Computed values

Compound & Symmetry & System & Functional & Remark & Result & observed \\
\hline
Al$_{2}$LaBaGe & #63 & - & r2SCAN meta-GGA & - & Ba 5d partial density of states at the Fermi level per eV per Ba atom 0.40; La 5d partial density of states at the Fermi level per eV per La atom 0.68; La 4f partial density of states at the Fermi level per eV per La atom 0.062; Al 3p partial density of states at the Fermi level per eV per Al atom 0.27; Ge 4s partial density of states at the Fermi level per eV per Ge atom 0.005; Ge 4p partial density of states at the Fermi level per eV per Ge atom 0.14 & - \\
cubic Ca (111) on top of cubic BAs (111)B & - & - & r²SCAN+rVV10 with HSE06 band edges & this method failed a lab check: a barrier's change between two metals on one substrate & n-type Schottky barrier height 0.496 eV; p-type Schottky barrier height 1.26 eV & - \\
L12 Pt$_{3}$Cr & - & - & DFT (PBEsol) & - & density of states within about 0.4 eV of the Fermi energy 1.084 states/eV per atom; spin polarization P close to the Fermi level 59.53 %; largest on-site spin moment 2.686 Bohr magnetons & ordered moment = 2.22 μB (for Cr, 300 K, ordered alloy) \\
GaSeBr$_{7}$ & #7 & under uniaxial strain of +2% in the [100] direction & r²SCAN+D3(BJ) & - & largest Br–ligand distance in the first coordination shell 2.353 Å & - \\
Cr$_{3}$Ge & #221 & - & PBEsol+DMFT & - & largest lasting magnetic moment of any d shell in the paramagnetic regime 0.584 Bohr magnetons; largest instantaneous d-electron local moment 2.038 Bohr magnetons; quasiparticle mass renormalisation 1.593 & - \\
Eu2Os3B5 & C2 & 189Os Mössbauer spectrum & r2SCAN meta-GGA & - & mean isomer shift δ (vs. ¹⁸⁹Ir source) -0.53 mm/s & - \\
Cu$_{2}$SbTe & #38 & - & MACE-MPA-0 (machine-learned potential) & - & modulus of rigidity (Hill average) 16.55 GPa; aggregate Young's modulus Y (VRH) 43.66 GPa; Hill-averaged Poisson ratio 0.319; longitudinal wave velocity of the polycrystalline aggregate 2.943 km s⁻¹; polycrystalline transverse sound velocity 1.516 km s⁻¹; Debye temperature from elastic wave velocities 181.2 K & - \\
CuAu-type GaInP$_{2}$ & - & - & BEEF-vdW & - & excess enthalpy over a mechanical mixture of F$\bar{4}$3m InP and F$\bar{4}$3m GaP 26.44 meV/atom & - \\